compound	symmetry	case	method	remark	result	measured
TaCoIrNi	Pmmm, no. 47	-	vdW-DF-C09	-	density of states within about 0.2 eV of the Fermi level 0.659 states/eV per atom; mean Fermi velocity 2.776 10⁵ m/s; spin polarisation near the Fermi level -39.03 %; largest spin moment on one atom 0.480 μB	-
Ba4Sr4PbFe4Hf2O16Br6	P-4m2, no. 115	-	r²SCAN+U	-	theoretical band gap with spin-orbit coupling 1.63 eV	-
zirconium tungstate (ZrW2O8)	P-3m1, no. 164	p-type carriers	r²SCAN with spin–orbit coupling	-	Seebeck coefficient at 900 K (doping 1e+18 per cm³) 885 μV/K; Seebeck coefficient at 900 K (doping 1e+19 per cm³) 687 μV/K; Seebeck coefficient at 900 K (doping 1e+20 per cm³) 488 μV/K; Seebeck coefficient at 900 K (doping 1e+21 per cm³) 290 μV/K	-
α′-digallium trisulfide	Cc, no. 9	-	DFT (r2SCAN)	-	density 3.55 g/cm³; energy above competing phases -32 meV/atom; cohesive energy 3.70 eV/atom	density = 3.7 g/cm³, cohesive energy = 3.92 eV per atom (heats of formation)
Nb12VSn3	Pmmm	-	DFT (r2SCAN)	-	magnetisation 0.007 T; spin polarisation at Fermi level -4 %	-
hafnium(IV) oxide (HfO2)	C2/m, no. 12	-	DFT (r2SCAN)	-	r2SCAN gap without the coupling 5.07 eV	HfO2 (phase not stated): band gap = 5.6 eV (approximate, gate dielectric)
YScMg	Cmcm, no. 63	-	DFT (r2SCAN)	-	site moments (Y) 0.20 μB; site moments (Sc) 0.37 μB; site moments (Mg) 0.04 μB	-
Mg4ZnGa2	Cmcm	-	DFT (r2SCAN)	-	colour CIELAB (L*) 91; colour CIELAB (a*) -1; colour CIELAB (b*) 0.00; colour CIELAB (C*) 1	-
CoMnTeO6	P4_2nm, no. 102	T/K = 600	r²SCAN+U	-	lattice thermal conductivity within one 100 nm grain (a) 7.0 W/(m K); lattice thermal conductivity within one 100 nm grain (b) 7.0 W/(m K); lattice thermal conductivity within one 100 nm grain (c) 7.3 W/(m K)	-
BiIn2SbO8	Cmmm	at 300 K	DFT (r2SCAN)	-	lattice thermal conductivity within one 100 nm grain (a) 12 W/(m K); lattice thermal conductivity within one 100 nm grain (b) 7.3 W/(m K); lattice thermal conductivity within one 100 nm grain (c) 13 W/(m K)	-
HgZn4STe4	R3m, no. 160	-0.5% uniaxial strain parallel to [1-100]	DFT-PBEsol	-	volume 27.3 Å³/atom	-
NiS2O6	R3	-	r²SCAN+U+rVV10	-	theoretical layer band gap 3.88 eV; theoretical layer least direct gap 3.91 eV	-
LiC2O2	C2/m	C vacancy, site 4i at 0.36 0 0.33	DD-RSH-CAM	-	transition level above valence band (+1/0) 2.28 eV; transition level below conduction band (+1/0) 3.27 eV; transition level above valence band (0/-1) 4.09 eV; transition level below conduction band (0/-1) 1.46 eV; transition level above valence band (-1/-2) 4.91 eV; transition level below conduction band (-1/-2) 0.65 eV	-
ZrRuCoGa	P-42m, no. 111	-	MACE-MPA-0 (machine-learned potential)	-	energy of formation -0.48 eV/atom	-
(NH4)2VOF4	Pna2_1, no. 33	-	hybrid DFT (HSE06)	-	sizes of the largest moments within atomic spheres (V) 0.73 μB	-
LiNbWO6	P-421m	-	DFT (r2SCAN)	signs depend on the cell's orientation	electrons' part of the Pockels coefficient (r41) -0.35 pm/V; electrons' part of the Pockels coefficient (r63) -0.28 pm/V	-
CsNdSnS4	P2_1/m, no. 11	-	r²SCAN+rVV10	-	mean electron mass 0.82 m_e	-
C13H10N2O4	P-1, no. 2	-	r²SCAN+rVV10	-	elastic constant (C24) -1.9 GPa; elastic constant (C25) 0.4 GPa; elastic constant (C26) -0.9 GPa; elastic constant (C34) 3.8 GPa; elastic constant (C35) -2.4 GPa; elastic constant (C36) -1.2 GPa	-
PtSbSe4	C2/m, no. 12	-	r²SCAN+rVV10	-	resistivity times mean free path along worst axis 37.5 ×10⁻¹⁶ Ω m²	-
YZrNi2	P2_1/m, no. 11	-	DFT (r2SCAN)	-	field gradient Vzz (Y) 4.31 ×10²¹ V/m²; field gradient's asymmetry (Y) 0.76; field gradient Vzz (Zr) -3.33 ×10²¹ V/m²; field gradient's asymmetry (Zr) 0.84; quadrupole coupling size (Zr) 14.2 MHz; highest NQR line (Zr) 3.85 MHz	-
FeCu3Zn4	P4/mmm, no. 123	-	DFT (r2SCAN)	-	energy of formation -0.07 eV/atom	-
MgAg2Ga	P4/mmm, no. 123	-	DFT (r2SCAN)	-	volume 17.3 Å³/atom	-
LaRuIrB2	I-4m2	-	hybrid DFT (HSE06)	-	lowest optical phonon at the zone centre (negative if imaginary) 89.79 cm⁻¹	-
RbRuHCl6	P-1, no. 2	-	r²SCAN+rVV10	-	volume 23.2 Å³/atom	-